First-principles data

Compound & Space group & Case & Method & Remark & Result \\
\hline
monoclinic Cr2S4Ti & Cm, No. 8 & - & r²SCAN & - & number of 3d electrons per chromium atom in filled states 4.8; DOS-weighted average of E − E_VBM over occupied Cr 3d states -2.98 eV; number of 3d electrons per titanium atom in filled states 2.7; DOS-weighted average of E − E_VBM over occupied Ti 3d states -3.17 eV; number of 3p electrons per sulfur atom in filled states 4.7; DOS-weighted average of E − E_VBM over occupied S 3p states -4.44 eV \\
rhombohedral chromium germanium tritelluride & R-3, No. 148 & T = 300 K & r2SCAN+rVV10 & - & median phonon group velocity (heat-carrying modes, κ_max direction) 1.7 km s⁻¹; median relaxation time of heat-carrying phonons along the highest-κ direction 44 ps \\
amorphous Ta2O5 & - & interstitial Cu, mean over sites & HSE06 & this method failed its lab check; a learned potential made the glass & effective correlation energy U for charge state +2 1.89 eV \\
monoclinic O9Pb3TiZr2 & Cm, No. 8 & - & r²SCAN & signs depend on the cell's orientation & electronic term of the EO tensor element r11 -0.58 pm/V; electronic term of the EO tensor element r51 0.81 pm/V; electronic term of the EO tensor element r42 0.96 pm/V; electronic term of the EO tensor element r23 0.93 pm/V; electronic term of the EO tensor element r33 0.03 pm/V; electronic term of the EO tensor element r53 -0.13 pm/V \\
tetragonal GeO4Sn & I41md, No. 109 & Sb_Ge, growth conditions giving the lowest defect formation energy & r2SCAN with HSE06 band edges & further charges may be stable & defect formation enthalpy with the Fermi energy at midgap -1.17 eV \\
Ni5Pt2GaSi2 & P4/mbm & - & r²SCAN & - & free-carrier plasma energy without interband screening 2.28 eV; lowest of the three principal unscreened plasma energies 1.93 eV; position of the lowest plasmon resonance 19.76 eV; LSPR quality factor −ε′/ε″ (λ = 633 nm) 0.19; solar absorptance α_s (opaque) 39 %; visible light transmission (VLT) through a 10 nm film 22 % \\
cubic Co3Hf & Pm-3m, No. 221 & - & GGA-PBEsol & - & softest optical mode frequency at q = 0 (negative if unstable) 129.4 cm-1 \\
trigonal GeMnO6Pt & P-31c, No. 163 & T = 300 K & r2SCAN+U & - & cubic anharmonic force as a percentage of the harmonic force at classical thermal displacements 12; four-phonon scattering as a percentage of all scattering of heat-carrying phonons 2; wave-like tunneling share of κ_L in percent 3 \\
trigonal BiIrMgO6 & P-31c, No. 163 & T = 600 K & r²SCAN & - & lattice thermal conductivity along the a axis within a single 100 nm grain 2.5 W/mK; intragranular κ_lat along the b axis (grain size 100 nm) 2.5 W/mK; intragranular κ_lat along the c axis (grain size 100 nm) 1.2 W/mK \\
monoclinic Bi2NbO5 & P2/c, No. 13 & - & r2SCAN+rVV10 & - & magnetic moment per atom 0.00 μB/atom \\
tetragonal BiO2Zr2 & I4/mmm, No. 139 & - & r²SCAN & - & dip position in the reflection spectrum 620 nm; reflectance at the dip 34 % \\
monoclinic O6SrTi2Zn & C2/c, No. 15 & - & r²SCAN & - & hull distance 69 meV/atom; cohesive energy 5.96 eV/atom; crystal density 3.95 g/cm^3 \\
ZrTl3Cd3 & R3m & 2 + 2 superlattice & HSE06 & - & electronic DOS in a window of about ±0.4 eV centered on the Fermi energy 0.342 states/eV per atom \\
Hf6MoZn5 & Cmmm & - & r²SCAN & - & free-carrier plasma energy without interband screening 2.61 eV; lowest of the three principal unscreened plasma energies 2.03 eV; position of the lowest plasmon resonance 16.64 eV; solar absorptance α_s (opaque) 46 %; visible light transmission (VLT) through a 10 nm film 18 %; spectral extent of optical hyperbolicity 0.00 eV \\
trigonal LiRhSe2 & P-3m1, No. 164 & - & r2SCAN shifted to the HSE06 gap & - & calculated absorption threshold measured from the band-gap energy 0.25 eV; photon energy hν at the 10 per micron onset of direct absorption 1.77 eV; α at 589 nm (direct transitions only) 38 per μm; theoretical maximum power conversion efficiency of a 0.5 μm thick solar cell from direct absorption 24.8 % \\
Sc0.25Gd1.75O3 & Ia-3, No. 206 & chemically disordered alloy & r²SCAN & - & cell volume per atom 15.2 A^3/atom \\